Task: estimate the PET-OMat-S+D3(BJ) (machine-learned potential) result for ordered Si0.5Ge0.5BiSe3 (P31m, trigonal).
Answer: Voigt–Reuss–Hill shear modulus 12.48 GPa, VRH Young's modulus 32.15 GPa, frequency of the highest optical mode at Γ in the computed cell 432.7 1/cm, energy of mixing ΔE_mix (reference states: SiBiSe3 and GeBiSe3, both in space group P-31m) 0.264 meV/atom and ν_H 0.288

Task: estimate the PET-OMat-S (machine-learned potential) result for AlPd2Pt (P4/mmm, tetragonal).
Answer: Voigt–Reuss–Hill shear modulus 58.95 GPa, VRH Young's modulus 159.2 GPa, C11 242.0 GPa, C12 132.1 GPa, C13 157.4 GPa and C33 219.2 GPa

Task: estimate the PET-OMat-S (machine-learned potential) result for C3GaNb2Ti2 (P6_3/mmc, hexagonal).
Answer: Voigt–Reuss–Hill shear modulus 118.4 GPa, VRH Young's modulus 292.1 GPa, C11 350.6 GPa, C12 110.6 GPa, C13 109.8 GPa and C33 290.8 GPa

Q: What does MACE-MPA-0 (machine-learned potential) give for VNi12Ga3 (P4/mmm)?
A: The Voigt–Reuss–Hill shear modulus is 89.90 GPa, the VRH Young's modulus is 232.1 GPa, the C11 is 264.3 GPa, the C12 is 146.8 GPa, the C13 is 146.2 GPa and the C33 is 259.0 GPa.

Task: estimate the SevenNet-0+D3(BJ) (machine-learned potential) result for AgAuCs6O2 (P-6m2, hexagonal).
Answer: Voigt–Reuss–Hill shear modulus 4.69 GPa, VRH Young's modulus 12.64 GPa, frequency of the highest optical mode at Γ in the computed cell 295.9 1/cm, energy of mixing ΔE_mix (reference states: Cs3AuO and Cs3AgO, both in space group P63/mmc) 0.744 meV/atom and ν_H 0.347

Task: estimate the EAM (force field) result for CoFe6 (I4/mmm, tetragonal).
Answer: Voigt–Reuss–Hill shear modulus 77.22 GPa, VRH Young's modulus 201.8 GPa, C11 226.0 GPa, C12 147.3 GPa, C13 147.2 GPa and C33 226.9 GPa

Task: estimate the SevenNet-0 (machine-learned potential) result for PtRh5 (Cmmm, orthorhombic).
Answer: Voigt–Reuss–Hill shear modulus 64.31 GPa, VRH Young's modulus 178.3 GPa, ν_H 0.386, longitudinal wave velocity of the polycrystalline aggregate 5.057 km/s, polycrystalline transverse sound velocity 2.178 km/s and Debye temperature (elastic) 300.6 K

Task: estimate the LDA result for perovskite KO3Ta (starting from the P4mm structure).
Answer: Voigt–Reuss–Hill shear modulus 134.8 GPa, VRH Young's modulus 335.7 GPa, C11 495.6 GPa, C12 81.83 GPa and C44 100.5 GPa
When it is measured, the shear modulus is 124 GPa, the Young's modulus is 316 GPa, the C11 is 393.6 GPa, the C12 is 103 GPa (cubic, single crystal, 298 K) and the C44 is 107.1 GPa.